Simulation summary

DFT-r2SCAN gives CaAs2O6 (P-31m) a volume of the conventional unit cell (Z = 1) of 103.9 Å³. DFT-PBEsol predicts that NiIrGeSi (Pm) has a volume of the conventional unit cell (8 atoms) of 109.5 Å³. rev-vdW-DF2 predicts that Cd₂Si₂As₃Br₃ (Cm) has a volume of the conventional unit cell of 477.6 Å³ and a number of formula units Z of 2. DFT-PBEsol gives FeLaC₂ (Cc) a volume of the conventional unit cell of 211.9 Å³ and a number of atoms in the cell of 16. DFT (LDA) gives TiS₂ (P-3m1) a volume of the conventional unit cell (Z = 1) of 52.15 Å³. OFR2 gives NiAs-type ScTe a volume of the conventional unit cell of 99.82 Å³ and a number of atoms in the cell of 4. SevenNet-0 (machine-learned potential) gives Ca₂SrBaO₄ (P4/mmm) a volume of the conventional unit cell of 139.4 Å³ and a number of atoms in the cell of 8. MACE-MPA-0 (machine-learned potential) gives fcc Co a volume of the conventional unit cell (4 atoms) of 43.60 Å³ and a volume per atom of 10.90 Å³. DFT-PBEsol gives Ni₂Co₃Ir (P3m1) a volume of the conventional unit cell (6 atoms) of 67.86 Å³ and a volume per atom of 11.31 Å³. optPBE-vdW gives W6RuCo (Pm-3) a volume of the conventional unit cell of 123.4 Å³ and a number of atoms in the cell of 8. SCAN gives wurtzite Si₀.₅Ge₀.₅ a volume of the conventional unit cell (4 atoms) of 85.09 Å³. r²SCAN+D4 predicts that PtI₂O₆ (P-1) has a volume of the conventional unit cell (18 atoms) of 274.9 Å³. DFT-PBEsol predicts that MnTeO3 (P21/c) (remark: not the ground state) has a volume of the conventional unit cell (Z = 4) of 310.7 Å³. DFT-r2SCAN gives Rh₃Fe₃V₂ (Pmmm) a volume of the conventional unit cell of 104.8 Å³ and a number of formula units Z of 1. r²SCAN+U gives LiScMo3O8 (P63mc) a volume of the conventional unit cell of 288.6 Å³ and a number of formula units Z of 2. r²SCAN+U gives NiHgBaF₆ (P-31c) a volume of the conventional unit cell (18 atoms) of 307.6 Å³. optB88-vdW gives TlZr₂ (I4/mmm) a volume of the conventional unit cell (Z = 2) of 137.6 Å³. BEEF-vdW predicts that Y₄S₄TeSe (C2/m) has a volume of the conventional unit cell (20 atoms) of 587.5 Å³. r²SCAN+rVV10 gives LiNH₁₁B₃ (Cc) a volume of the conventional unit cell of 538.9 Å³ and a number of atoms in the cell of 64. DFT-PBEsol gives ZrHfN₂O (Cm) a volume of the conventional unit cell (30 atoms) of 353.6 Å³. PBEsol+D3(BJ) predicts that NaCl-type LiH has a volume of the conventional unit cell (8 atoms) of 58.22 Å³. DFT-HSE06 gives ZnCd₂Mg₂Se₅ (Imm2) a volume of the conventional unit cell (20 atoms) of 534.0 Å³ and a volume per atom of 26.70 Å³. DFT-r2SCAN predicts that MoBa₂O₃F₄ (Cc) has a volume of the conventional unit cell of 626.0 Å³ and a number of formula units Z of 4. DFT-r2SCAN predicts that Ti4NbNi4P4 (I4/m) has a volume of the conventional unit cell of 334.6 Å³, a number of formula units Z of 2 and a volume per atom of 12.87 Å³. rev-vdW-DF2 gives BiTaSe4 (C2/m) a volume of the conventional unit cell of 314.7 Å³, a number of formula units Z of 2 and a volume per atom of 26.23 Å³. r²SCAN+rVV10 gives Cs₂GeSiTe₄ (Fddd) a volume of the conventional unit cell of 2654 Å³ and a number of formula units Z of 8. PET-OMAD-S (machine-learned potential) gives Cu₄Pd₅W (P4/mmm) a volume of the conventional unit cell (10 atoms) of 133.8 Å³. optB88-vdW predicts that ZnPdPtHf (I-4m2) has a volume of the conventional unit cell (8 atoms) of 130.0 Å³ and a volume per atom of 16.25 Å³. PBEsol+D3(BJ) predicts that α-CsPbI3 (Pm-3m) has a volume of the conventional unit cell of 235.9 Å³, a number of atoms in the cell of 5 and a volume per atom of 47.17 Å³. DFT-r2SCAN predicts that beta-GaS has a volume of the conventional unit cell of 180.9 Å³, a number of formula units Z of 4 and a volume per atom of 22.61 Å³. DFT-r2SCAN gives CoGe (Pnma) a volume of the conventional unit cell (8 atoms) of 102.6 Å³ and a volume per atom of 12.83 Å³. r²SCAN+rVV10 predicts that Ag2CdSiSeS3 (Pmn21) has a volume of the conventional unit cell of 361.0 Å³, a number of formula units Z of 2 and a volume per atom of 22.56 Å³.